| compound | space group | case | method | remark | result |
|---|---|---|---|---|---|
| ZnMg₅O₆ | C2/m | nitrogen at the oxygen position (N(O)), 4i site at (0.25, 0, 0.75) | r²SCAN with HSE06 band edges | - | N_unpaired (q = +1) 2; N_unpaired (q = 0) 1; N_unpaired (q = -1) 0.00 |
| GaBiCa₂O₆ | P2₁/c | calcium monovacancy (V(Ca)) | r²SCAN with HSE06 band edges | - | N_unpaired (q = +4) 0.00; N_unpaired (q = +3) 1; N_unpaired (q = +2) 0.00; N_unpaired (q = -2) 0.00 |
| CdZn4Te4S | Imm2 | Zn vacancy, site 4d at 0 0.2 0.05 | r²SCAN+rVV10 with HSE06 band edges | further charges may be stable | N_unpaired (q = +2) 0.00; N_unpaired (q = 0) 0.00; N_unpaired (q = -1) 1; N_unpaired (q = -2) 0.00 |
| zinc-blende GaAs | - | titanium at the gallium position (Ti(Ga)) | r²SCAN with HSE06 band edges | - | N_unpaired (q = +1) 0.00; N_unpaired (q = 0) 1; N_unpaired (q = -1) 2 |
| ε-V₄Ag₂O₁₁ | - | oxygen self-interstitial (Oᵢ) | r²SCAN with HSE06 band edges | further charges may be stable | N_unpaired (q = +1) 1; N_unpaired (q = 0) 0.00; N_unpaired (q = -2) 0.00 |
| K2Mg2AsP | P4mm | Co on Mg's site | r²SCAN+rVV10 with HSE06 band edges | - | N_unpaired (q = 0) 3; N_unpaired (q = -1) 2 |
| Sn₃CdCs₂Se₈ | P2₁2₁2₁ | cesium on the cadmium site (Cs(Cd)) | r²SCAN+rVV10 with HSE06 band edges | - | N_unpaired (q = +3) 0.00; N_unpaired (q = +1) 0.00; N_unpaired (q = 0) 1; N_unpaired (q = -1) 0.00 |
| chalcopyrite AgGaSe2 | I-42d | Ga vacancy | r²SCAN with HSE06 band edges | - | N_unpaired (q = +2) 1; N_unpaired (q = -1) 0.00; N_unpaired (q = -2) 1; N_unpaired (q = -3) 0.00 |